DFT results

Within DFT-r2SCAN, neodymium disulfide (P21/c) is found to have an avg. Bader vol. (Nd) of 18.2 Å^3 and an avg. Bader vol. (S) of 24.2 Å^3. AgCuIn2Se2Te2 (C2) was studied in r2SCAN+rVV10, where its formation energy from the elements equals -0.41 eV per atom. Within r2SCAN + spin-orbit coupling, LiO4PPb (Pna21) is found to have a valence-band spin splitting of 0.00 meV, a linear-in-k valence-band spin-splitting parameter of 0.07 eV Å, a conduction-electron spin splitting of 0.00 meV and a spin-splitting coefficient α_CB of 0.11 eV Å. Within HSE06 + spin-orbit coupling, electrons in CuInMg2Se4 (Cm) is found to have a thermoelectric power at 300 K and a carrier density of 1e+18 cm⁻³ of -253 μV/K, a thermoelectric power at 300 K and a carrier density of 1e+19 cm⁻³ of -96 μV/K and a thermoelectric power at 300 K and a carrier density of 1e+20 cm⁻³ of -28 μV/K. Within r2SCAN+rVV10, calcioaravaipaite (AlCa2F9Pb) is found to have a conduction-band effective mass of 1.80 m_0. Within DFT-HSE06, SnTi2 (P-62m) is found to have a formation energy from the elements of -0.18 eV per atom. CoNi3 (Pmmn) was studied in DFT-r2SCAN, where its shear modulus equals 85.9 GPa, its modulus of elasticity equals 228 GPa, its Poisson's ratio σ equals 0.33, its mass per unit volume equals 9.23 g/cm^3, its hydrostatic bulk modulus equals 222 GPa and its universal elastic anisotropy (A_U) equals 0.39. Within r2SCAN+U, BrCe2IO2 (P4mm) is found to have a number of electrons in occupied 5p states per I atom of 5.3, an occupied I 5p band center relative to the valence band maximum of -2.97 eV, a number of electrons in occupied 4p states per Br atom of 5.4 and an occupied Br 4p band center relative to the valence band maximum of -3.63 eV. ZnMoO4 (C2/m) was studied in DFT-r2SCAN, where its electron effective mass at 21° from the c axis equals 2.2 m_0, its m_e* along b equals 3.1 m_0 and its effective mass of electrons in the [101] direction equals 14 m_0. Within DFT-r2SCAN, MoO7TeZn2 (P21) is found to have an elastic stiffness constant C11 of 123 GPa, an elastic stiffness constant C12 of 39.7 GPa, an elastic stiffness constant C13 of 48.0 GPa, an elastic stiffness constant C22 of 57.1 GPa, an elastic stiffness constant C23 of 33.0 GPa and an elastic stiffness constant C33 of 92.3 GPa. R-3m SrSn2As2(0001) on P42/mnm MgF2(100) was studied in r2SCAN+rVV10, where its shortest interatomic distance across the interface equals 3.03 Å and its interfacial dipole equals -0.13 eV. Within DFT-r2SCAN, magnesium nitride (P63/mmc) is found to have a shear modulus of 79.6 GPa, a modulus of elasticity of 195 GPa, a Poisson's ratio σ of 0.22, a mass per unit volume of 2.68 g/cm^3, a hydrostatic bulk modulus of 116 GPa and a universal elastic anisotropy (A_U) of 0.16. As measured, Mg3N2 (Mn2O3 type, Ia-3) has a density of 2.705 g/cm³ (X-ray).